Within r2SCAN shifted to the HSE06 gap + spin-orbit coupling, LiBiOS (Pca21) is found to have a refractive index n along [100] at λ = 589 nm of 5.01, a n (E ∥ b, λ = 589 nm) of 2.52 and a refractive index along the c axis at 589 nm of 4.96.
chalcocyanite (copper sulfate) was studied in r2SCAN shifted to the HSE06 gap, where its refractive index n along [100] at λ = 589 nm equals 1.79, its n (E ∥ b, λ = 589 nm) equals 1.84 and its refractive index along the c axis at 589 nm equals 1.80. In experiments on it, the refractive index is 1.733 (chalcocyanite, at 589 nm).
Within r2SCAN+rVV10 shifted to the HSE06 gap, La2AuAlTe5 (Cmc21) is found to have a refractive index n along [100] at λ = 589 nm of 4.08, a n (E ∥ b, λ = 589 nm) of 4.32 and a refractive index along the c axis at 589 nm of 3.96.
TlMo2O2Cl7 (P-1) was studied in r2SCAN+U+rVV10 shifted to the HSE06 gap, where its refractive index for 589 nm light polarised at an angle of 14° to the a-axis equals 2.17, its refractive index at 589 nm for light polarized at 18° to b equals 2.20 and its index of refraction at 589 nm for light polarized 33° from the c-axis equals 2.21.
SrBiO3 (R-3) was studied in r2SCAN shifted to the HSE06 gap, where its n(E ⊥ c) at 589 nm equals 4.69 and its refractive index along the c axis at 589 nm equals 3.39.
Within r2SCAN+rVV10 shifted to the HSE06 gap, As2P (Cm) is found to have an index of refraction at 589 nm for light polarized 18° from the c-axis of 3.74, a refractive index for 589 nm light polarised at an angle of 50° to the a-axis of 4.16 and a n (E ∥ b, λ = 589 nm) of 4.26.
SrTeS3 (Pna21) was studied in r2SCAN+rVV10 shifted to the HSE06 gap, where its refractive index n along [100] at λ = 589 nm equals 3.12, its n (E ∥ b, λ = 589 nm) equals 3.11 and its refractive index along the c axis at 589 nm equals 3.01.
Na3Cr2TiS6 (C2/m) was studied in r2SCAN shifted to the HSE06 gap, where its n(589 nm, E ⊥ ab) equals 2.39, its refractive index n along [100] at λ = 589 nm equals 2.87 and its n (E ∥ b, λ = 589 nm) equals 2.92.